First-principles data

compound  symmetry  theory  result
CaCuGe2O6  C2/c, No. 15  HSE06  max abs(m) in Cu atomic spheres 0.79 Bohr magnetons
Co2InSnO6  R3, No. 146  HSE06  max abs(m) in Co atomic spheres 2.58 Bohr magnetons